Computed values

Experiment gives Rh3Ce (Pm-3m) a Sommerfeld coefficient of 14 mJ/(mol K²) (extrapolated from above 6.5 K).
Q: What does PBEsol + SOC give for Rh3Ce (Pm-3m)?
A: The electron-phonon coupling strength is 0.29, the relative contribution of the three lowest phonon branches to λ is 33 %, the SC transition temperature (Tc) is 0.00 K, the Tc (anisotropic) is 0.00 K, the Sommerfeld constant γ including the electron-phonon factor (1 + λ) is 9.5 mJ/(K² mol of formula units) and the sum of the spin-up and spin-down DOS at the Fermi energy is 0.78 per eV per atom.